Heusler MgNi2Sb was studied in DFT (r2SCAN), where its superconducting energy gap equals 0.20 meV, its spread in the pairing gap Δ equals 110 %, its London penetration depth λ_L equals 43 nm, its SC coherence length (ξ) equals 440 nm, its renormalized Sommerfeld coefficient γ_0(1 + λ_ep) equals 5.9 mJ/(K² mol of formula units) and its spin-summed Fermi-level DOS equals 0.40 per eV per atom.
Ta4N5 in I4/m was studied in DFT (r2SCAN), where its superconducting energy gap equals 2.1 meV, its spread in the pairing gap Δ equals 77 %, its London penetration depth λ_L equals 58 nm, its SC coherence length (ξ) equals 35 nm, its renormalized Sommerfeld coefficient γ_0(1 + λ_ep) equals 8.5 mJ/(K² mol of formula units) and its spin-summed Fermi-level DOS equals 0.16 per eV per atom.
tetragonal YZr4N4 in I4/m was studied in DFT (r2SCAN), where its superconducting energy gap equals 0.61 meV, its spread in the pairing gap Δ equals 96 %, its London penetration depth λ_L equals 60 nm, its SC coherence length (ξ) equals 120 nm, its renormalized Sommerfeld coefficient γ_0(1 + λ_ep) equals 11 mJ/(K² mol of formula units) and its spin-summed Fermi-level DOS equals 0.32 per eV per atom.
Within DFT (r2SCAN), AlTi3N2 MAX phase is found to have a superconducting energy gap of 0.52 meV, a spread in the pairing gap Δ of 50 %, a London penetration depth λ_L of 89 nm, a SC coherence length (ξ) of 70 nm, a renormalized Sommerfeld coefficient γ_0(1 + λ_ep) of 10 mJ/(K² mol of formula units) and a spin-summed Fermi-level DOS of 0.48 per eV per atom.